With r2SCAN+rVV10, we obtain for LaNd2Ir (Pnma, no. 62) an elongation of the crystal's equilibrium form of 1.14, an ECS flatness of 1.059, a percentage area of the main crystallographic form in the equilibrium habit of 17 %, a weighted surface energy of the Wulff shape of 1.08 J/m2, a nanoparticle formation energy (size 5 nm) of -0.241 eV atom⁻¹ and a Wulff crystal sphericity of 0.97.
Calculations on α-PbO2-type GeO2 with r²SCAN yield an elongation of the crystal's equilibrium form of 1.02, an ECS flatness of 1.163, a percentage area of the main crystallographic form in the equilibrium habit of 31 %, a weighted surface energy of the Wulff shape of 1.41 J/m2, a nanoparticle formation energy (size 5 nm) of -1.680 eV atom⁻¹ and a Wulff crystal sphericity of 0.95.
With optB86b-vdW, we obtain for SnTe5 (P2/m) an elongation of the crystal's equilibrium form of 1.001, an ECS flatness of 1.13, a percentage area of the main crystallographic form in the equilibrium habit of 17 %, a weighted surface energy of the Wulff shape of 0.37 J/m2, a nanoparticle formation energy (size 5 nm) of 0.033 eV atom⁻¹ and a Wulff crystal sphericity of 0.95.
With r2SCAN+rVV10, we obtain for alpha-BaAl2Ge2 an elongation of the crystal's equilibrium form of 1.03, an ECS flatness of 1.07, a percentage area of the main crystallographic form in the equilibrium habit of 23 %, a weighted surface energy of the Wulff shape of 0.95 J/m2, a nanoparticle formation energy (size 5 nm) of -0.327 eV atom⁻¹ and a Wulff crystal sphericity of 0.95.
Calculations on tetragonal tungsten bronze Ba3Nb5O15 with r²SCAN yield an elongation of the crystal's equilibrium form of 1, an ECS flatness of 1.05, a weighted surface energy of the Wulff shape of 1.06 J/m2, a nanoparticle formation energy (size 5 nm) of -3.003 eV atom⁻¹ and a Wulff crystal sphericity of 0.93.